Calculated properties

Calculations on Li2W2O7 (P-1) with TASK yield a computed excess of the least direct gap over the band gap in TASK of 0.06 eV.